Within r²SCAN, Hf$_2$Pd$_3$Cu$_2$ (C2/m) is found to have a L* of 75, a CIE a* of 4, a b* of 1 and a CIELAB chroma C* of 4.
Within r²SCAN, MgAu2Al (Fm-3m) is found to have a L* of 93, a CIE a* of -3, a b* of -1 and a CIELAB chroma C* of 3.
Y$_2$C (Cmcm) was studied in r²SCAN, where its L* equals 67, its CIE a* equals 2, its b* equals 4 and its CIELAB chroma C* equals 5.
LaMgPtAl (Amm2) was studied in r²SCAN, where its L* equals 80, its CIE a* equals -1, its b* equals 1 and its CIELAB chroma C* equals 1.
Sc3Au2Ga3 (P-62m) was studied in r²SCAN, where its L* equals 78, its CIE a* equals 0.00, its b* equals 5 and its CIELAB chroma C* equals 6.
Within r2SCAN+rVV10, Zr$_3$SbS$_8$ (R$\bar{3}$m) is found to have a L* of 65, a CIE a* of -4, a b* of 3 and a CIELAB chroma C* of 5.
Zr$_2$FeZn$_3$ (R$\bar{3}$m) was studied in r²SCAN, where its L* equals 78, its CIE a* equals 2, its b* equals 6 and its CIELAB chroma C* equals 7.
Mg3RhPd2In3 (P-62m) was studied in r²SCAN, where its L* equals 81, its CIE a* equals 2, its b* equals 8 and its CIELAB chroma C* equals 8.